First-principles data

[AMSET without the carriers' screening of phonons (r²SCAN's bands fitted to HSE06's, without spin-orbit coupling)] Bi2SeS2 (Pnma), temperature: 600, bands: hse06, carriers: electrons, doping: 19: μe (AMSET, 600 K) = 25 cm²/(V s), μe (AMSET, 600 K, second-best axis) = 19 cm²/(V s), POP share of the total electron scattering rate at 600 K (pure crystal) = 97 %, electron POP scattering rate at 600 K (undoped crystal) = 174.1 per ps, electron drift mobility μ computed using AMSET at a carrier density of 10¹⁹ cm⁻³ and 600 K = 24 cm²/(V s), electron conductivity σn at 600 K (10¹⁹ electrons/cm³, AMSET) = 39 S/cm